First-principles data

compound	symmetry	theory	result
monoclinic Ca$_{3}$LaInSnGe$_{4}$	Pm, No. 6	SevenNet-l3i5 (machine-learned potential)	unit cell volume 251.1 Å³; number of atoms in the cell 10
rhombohedral Mo$_{4}$N$_{3}$	R-3m, No. 166	r2SCAN	cell volume V (hexagonal axes, Z = 3) 228.3 Å³; volume per atom 10.87 Å³
rhombohedral LuCuMgTe$_{3}$	R3m, No. 160	r2SCAN	volume of the conventional unit cell (hexagonal axes) 530.5 Å³; number of atoms in the cell 18; volume per atom 29.47 Å³
Pt2B	P63/mmc	PET-MAD (a learned potential that was trained on r²SCAN), at its own relaxed structure and not DFT's	cell volume 77.10 Å³; number of formula units Z 2; volume per atom 12.85 Å³